Formula, Symmetry, Case, Theory, Remark, Result
SrLaPd2P2, P-3m1, -, DFT (r2SCAN), -, C11 177 GPa; C12 91.1 GPa; C13 45.5 GPa; C33 131 GPa; C44 37.4 GPa; C14 -5.3 GPa
TmRu2Ge2, I4/mmm, -, DFT (r2SCAN), -, interband contribution to ε2 at 0.5 eV 27; interband contribution to ε2 at 0.75 eV 36; interband contribution to ε2 at 1 eV 20; interband contribution to ε2 at 1.25 eV 14; interband contribution to ε2 at 1.5 eV 11; interband contribution to ε2 at 2 eV 16
Ca3BiMn4O12, Pm, Va_{O}^×, r2SCAN with the RPA's correction, -, RPA-corrected E_f(V_O) 2.53 eV
ZrWRe2N6, Cmcm, temperature: 300, "Boltzmann equation in PET-MAD, on a structure that the potential relaxed and DFT didn't", -, "mean lattice contribution to the thermal conductivity at 300 K with all elements monoisotopic (Boltzmann equation, machine-learnt potential) 23.27 W/(m·K); relative coherence contribution to the lattice thermal conductivity at 300 K (BTE, machine-learned potential) 0.75 %; 4ph share of the total scattering rate of heat-carrying phonons at 300 K (phonon BTE with an ML potential) 5.7 %; mean free path above which phonons carry half of the heat at 300 K (Boltzmann transport, machine-learned potential) 54.8 nm"
BaTlSCl, R3m, -, DFT (LDA), -, V/N 31.1 A^3/atom
WPdPt14, P4/mmm, -, DFT (r2SCAN), -, 450 nm reflectance 73 %; 550 nm reflectance 74 %; 633 nm reflectance 77 %; 650 nm reflectance 77 %
Hf2TaCo2, Immm, -, DFT (r2SCAN), -, unsigned quadrupole coupling constant (QCC) of Ta 2382 MHz; frequency of the uppermost Ta NQR line 509 MHz; electric field gradient Vzz at Co 0.75 ×10²¹ V/m²; electric field gradient asymmetry η at the cobalt nucleus 0.20; unsigned quadrupole coupling constant (QCC) of Co 7.65 MHz; frequency of the uppermost Co NQR line 1.63 MHz
KPbPaS4, Imma, -, r2SCAN+SOC, -, VB spin splitting 0.00 meV; valence-band spin-splitting coefficient α 0.00 eV Å; energy separation of the spin-split conduction bands 0.00 meV; spin-splitting parameter α of the conduction band 0.00 eV Å
SrGeV2O8, C2/c, 300 K, DFT (r2SCAN), -, third- to second-order force ratio F3/F2 in percent at classical thermal displacements 14; percentage contribution of four-phonon processes to the scattering of heat-carrying phonons 8; wave-like tunneling share of κL in percent 15
anatase (titanium dioxide), -, 300 K, DFT (r2SCAN), -, median group speed of heat-carrying modes in the direction of poorest heat conduction 2.8 km s⁻¹; median heat-carrier lifetime in the least thermally conductive direction 8.1 ps
DyErCl6, C2, -, hybrid DFT (HSE06), 4f levels left out, computed lowest direct bandgap 6.12 eV
rhombohedral indium monoselenide, -, electrons as charge carriers, r2SCAN+SOC, -, Seebeck coefficient at 900 K and a carrier concentration of 1e+18 cm⁻³ -371 μV/K; Seebeck coefficient at 900 K and a carrier concentration of 1e+19 cm⁻³ -194 μV/K; Seebeck coefficient at 900 K and a carrier concentration of 1e+20 cm⁻³ -92 μV/K
Y8BiSb3Te4, R-3m, -, r2SCAN+rVV10, -, electric field gradient Vzz at Bi 2.99 ×10²¹ V/m²; electric field gradient asymmetry η at the bismuth nucleus 0.00; unsigned quadrupole coupling constant (QCC) of Bi 30.5 MHz; frequency of the uppermost Bi NQR line 5.08 MHz; electric field gradient Vzz at Sb 1.57 ×10²¹ V/m²; electric field gradient asymmetry η at the antimony nucleus 0.09
Bi(01-15)/CaTe(100), -, -, r2SCAN+rVV10, -, shortest nearest-neighbor distance across the interface 3.30 Å; interface dipole 0.16 eV
V4Fe, C2/m, -, r2SCAN+SOC, -, spin magnetization μ₀M 0.08 T
YBi2Cu2O4Se2, I4/mmm, -, DFT (r2SCAN), -, unsigned quadrupole coupling constant (QCC) of O 3.99 MHz; frequency of the uppermost O NQR line 1.06 MHz; electric field gradient Vzz at Se -6.41 ×10²¹ V/m²; electric field gradient asymmetry η at the selenium nucleus 0.00